Computed values

Compound, Symmetry, Method, Result
CuSnO3, R-3, DFT (LDA), "volume of the unit cell (hexagonal axes, 30 atoms) 327.6 Å³"
rhombohedral perovskite LaGaO3, -, DFT-PBEsol, volume of the conventional unit cell (hexagonal axes) 350.6 Å³; number of formula units Z 6
Tl3I2Br, P-6m2, DFT (LDA), unit cell volume (Z = 1) 224.0 Å³
ScAuZnAl, F-43m, PET-MAD-S 1.6 (machine-learned potential), conventional cell volume 271.2 Å³; number of atoms in the cell 16
GaAlN2, P3m1, DFT-PBEsol, cell volume V (12 atoms) 131.0 Å³
Cu2O(SeO4), C2/m, DFT-r2SCAN, unit cell volume (32 atoms) 408.3 Å³; volume per atom 12.76 Å³
Cs10Mo6N15, R-3c, DFT-HSE06, "volume of the unit cell (hexagonal axes, 186 atoms) 4293 Å³; volume per atom 23.08 Å³"
NaInGeF6, P312, PET-MAD-S 1.6 (machine-learned potential), unit cell volume 153.8 Å³; number of atoms in the cell 9; volume per atom 17.09 Å³
HfTiW2N4O4, Cm, DFT-PBE, unit cell volume 320.6 Å³; number of atoms in the cell 24
Cu2CdZnO4, Cm, MACE-MPA-0 (machine-learned potential), volume of the unit cell 209.4 Å³; number of formula units Z 2; volume per atom 13.09 Å³
ScYN2, C2/m, PET-OMat-S (machine-learned potential), unit cell volume (16 atoms) 210.8 Å³; volume per atom 13.18 Å³
Ag2FeIO6, P2_1/c, DFT-r2SCAN, unit-cell volume 230.0 Å³; number of atoms in the cell 20; volume per atom 11.50 Å³